CsSbS2 (P21/c)
functional: MS2
cell volume V (16 atoms): 532.5 Å³
volume per atom: 33.28 Å³